Simulation summary

(0 0 1) orthorhombic MgCu₂Ag surface (Pmmn, no. 59)
functional: learned potential, on a structure that it relaxed and DFT didn't
C adsorption energy from a machine-learned potential (structure relaxed with the same potential): 3.75 eV
CO adsorption energy from relaxation with a machine-learned potential: -0.18 eV
ΔE_ads(C) − ΔE_ads(CO) (MLIP energies, MLIP-relaxed geometry): 3.93 eV